Simulation summary

YIn2As3 (#139) was studied in r²SCAN, where its density equals 6.308 g/cm³, its mean distance to the nearest neighbour equals 2.841 Å, its lattice constant a equals 4.051 Å, its lattice constant c equals 17.43 Å and its mean distance from the In site to its 6 nearest neighbours equals 2.869 Å. Within r2SCAN with HSE06 band edges, Fe on Zn's site in ZnAlPSe (R3m) (remark: further charges may be stable) is found to have a transition level above valence band (+1/0) of 0.74 eV, a transition level below conduction band (+1/0) of 2.17 eV, a transition level above valence band (0/-1) of 2.24 eV and a transition level below conduction band (0/-1) of 0.67 eV. Within r2SCAN+rVV10 with HSE06 band edges, S on Hg's site in β-HgS (F-43m) (remark: further charges may be stable) is found to have a unpaired electrons (charge +2) of 0.00, a unpaired electrons (charge +1) of 1 and a unpaired electrons (charge 0) of 0.00. Pd2AgAs (#63) was studied in r²SCAN, where its resistivity times mean free path along worst axis equals 19.5 ×10⁻¹⁶ Ω m².